DFT results

crystal & space group & method & result \\
\hline
ordered Ge₂.₅Sn₀.₅N₄ & No. 82 & rev-vdW-DF2 & volume of the unit cell 344.9 Å³; number of atoms in the cell 28 \\
Sr₃HfGeO₇ & No. 107 & r2SCAN & volume of the conventional unit cell 324.7 Å³; number of formula units Z 2 \\
CuAl₃ & No. 221 & PBEsol & unit cell volume 58.87 Å³; number of formula units Z 1 \\
DyCoSi & No. 62 & r2SCAN & volume of the conventional unit cell (Z = 4) 198.1 Å³ \\
Sr2NbTiO6 & P4/mmm & PBE & unit-cell volume (Z = 1) 128.6 Å³ \\
Rb3Sb2Cl9 & P321 & PET-OMAD-S (machine-learned potential) & volume of the conventional unit cell (Z = 1) 450.0 Å³ \\
Hf₂Zr₂S₇Se & No. 156 & HSE06+D3 & cell volume 280.0 Å³; number of formula units Z 1 \\
MnFeB₆ & No. 187 & r2SCAN & unit-cell volume (8 atoms) 58.96 Å³ \\
Ru₂VGe & No. 225 & r2SCAN & cell volume (Z = 4) 214.1 Å³ \\
FeSbF₆ & No. 148 & r2SCAN+U & cell volume V (hexagonal axes, Z = 3) 356.9 Å³ \\
ZrPd₂Zn & No. 194 & GAM & cell volume V (Z = 2) 143.2 Å³ \\
SrTaPt & No. 129 & PBEsol & unit cell volume (Z = 2) 150.2 Å³ \\
Hf₅Fe₂Cu & No. 99 & r2SCAN & unit cell volume 418.6 Å³; number of formula units Z 3 \\
T′-neodymium cuprate & No. 139 & optB88-vdW & unit cell volume (14 atoms) 193.5 Å³; volume per atom 13.82 Å³ \\
CeRu2As2 & I4/mmm & PBEsol & cell volume V (10 atoms) 175.1 Å³ \\
KYPb₂O₆ & No. 121 & MACE-MPA-0+D3(BJ) (machine-learned potential) & volume of the unit cell 292.5 Å³; number of atoms in the cell 20 \\
LiRuO₂ & No. 58 & r2SCAN & conventional cell volume (Z = 2) 69.44 Å³; volume per atom 8.680 Å³ \\
Y₃Au₂Zn & No. 123 & r2SCAN & cell volume 137.4 Å³; number of atoms in the cell 6 \\
AgV(SO₄)₂ & No. 12 & r2SCAN+U & unit cell volume (24 atoms) 308.2 Å³; volume per atom 12.84 Å³ \\
Tm₆Ta₅C₁₁ & No. 12 & r2SCAN & unit cell volume (Z = 2) 567.6 Å³ \\
In₃Sb₅O₁₂ & No. 217 & r2SCAN & unit cell volume (80 atoms) 1185 Å³ \\
Zn₄Hg₂SeSTe₄ & No. 5 & Stillinger-Weber (force field) & volume of the unit cell (Z = 2) 662.0 Å³; volume per atom 27.58 Å³ \\
NdScGe & No. 139 & PBEsol & volume of the conventional unit cell 285.1 Å³; number of formula units Z 4 \\
Ru7Pt & P-6m2 & vdW-DF2 & cell volume V (Z = 1) 121.3 Å³ \\
LaRuGa & No. 129 & r2SCAN & unit cell volume (Z = 2) 137.7 Å³ \\
Ba₂PF & No. 63 & r2SCAN & cell volume (16 atoms) 481.6 Å³; volume per atom 30.10 Å³ \\
A15 Ta₃Au & - & r2SCAN & cell volume (Z = 2) 141.3 Å³ \\
B1 holmium nitride & - & r2SCAN+rVV10 & cell volume V (8 atoms) 113.5 Å³ \\
ZnIn2GeN4 & I-42m & PET-OMAD-S (machine-learned potential) & unit cell volume (Z = 2) 213.6 Å³ \\
ordered Hg₀.₇₅Cd₀.₂₅ & No. 194 & PET-OMAD-S (machine-learned potential) & conventional cell volume 179.8 Å³; number of atoms in the cell 8 \\
Cu5RuAl6 & Cmmm & PBEsol & cell volume 309.8 Å³; number of atoms in the cell 24 \\
ordered In₀.₇₅Ga₀.₂₅P & No. 97 & PET-OMAD-S (machine-learned potential) & unit cell volume 309.7 Å³; number of atoms in the cell 16 \\